Computed values

Q: What does r2SCAN+U and HSE06 give for YTiF₆ (Immm) (remark: has imaginary modes)?
A: The static dielectric constant is 6.0.

Q: What does DFT-r2SCAN give for In₂O₃ (Pbca)?
A: The static dielectric constant is 12.8.

Task: estimate the DFT-PBEsol result for ZnGa₂SeSTe₂ (P1) (under biaxial strain of -3% in the (100) plane, other dimensions fixed).
Answer: static dielectric constant 12.4